Computed values

Ge5S2Se3 (C2/m); MACE-MPA-0 (machine-learned potential); cell volume: 434.4 Å³; number of formula units Z: 2
Zn3Cd3Se2Te4 (P3m1); r2SCAN; cell volume (12 atoms): 357.6 Å³; volume per atom: 29.80 Å³
Bi3In4Sb (I4mm); HSE06; cell volume (Z = 2): 483.2 Å³
Pd4ZrSc3 (R-3m); r2SCAN; cell volume (hexagonal axes): 435.8 Å³; number of formula units Z: 3